Calculated properties

Crystal; Space group; Theory; Result
MgAs2O4; P42/mbc; r²SCAN; "unit cell volume 392.0 Å³; number of formula units Z 4"
Ba11As4Se5; P1; r²SCAN; volume of the conventional unit cell (Z = 2) 1451 Å³
LuScO3; Pnma; r²SCAN; cell volume (Z = 4) 238.0 Å³
BiTeBrO2(TeO3); Cm; r²SCAN+rVV10; unit-cell volume (Z = 2) 332.1 Å³
SrAgO2; C2/m; GGA-PBEsol; "unit cell volume 241.7 Å³; number of atoms in the cell 16"
SrCa3O4; Pm-3m; r²SCAN; "volume of the conventional unit cell 117.8 Å³; number of formula units Z 1"
Ti4IrAu; P4/mmm; r²SCAN; "conventional cell volume 96.97 Å³; number of atoms in the cell 6"
Y6Ni3PtAg6; P-6; GGA-PBEsol; conventional cell volume (Z = 1) 319.8 Å³